{"compound": "MnF2", "space_group": "Fm-3m", "method": "harmonic phonons (r2SCAN+U, with PBE+U's Born charges)", "r2SCAN+U most negative phonon frequency (0 if no imaginary modes) [cm-1]": -65, "highest r2SCAN+U phonon frequency [cm-1]": 435}